Crystal & Space group & Functional & Result \\
\hline
trigonal Ge₂Sb₂Te₅(0001)/rhombohedral TlSbTe₂(0001) stack & - & r²SCAN+rVV10 & work of separation per unit area 0.36 J/m2; closest atomic contact across the interface 3.35 Å \\
monoclinic Li₂CeS₃ & C2/c & DFT (r2SCAN) & calculated minimum vertical gap between the valence and conduction bands 1.24 eV \\